Calculated properties

- cubic KBr(110) on top of cubic IrP₃(110): r2SCAN+rVV10 with HSE06 band edges valence band discontinuity ΔEv (positive if higher in KBr) -4.06 eV, conduction band discontinuity ΔEc (positive if higher in KBr) 0.762 eV
- B1 MgO(100) on top of hexagonal LaBr₃(10-11): r2SCAN+rVV10 with HSE06 band edges valence band discontinuity ΔEv (positive if higher in MgO) 1.49 eV, conduction band discontinuity ΔEc (positive if higher in MgO) 3.78 eV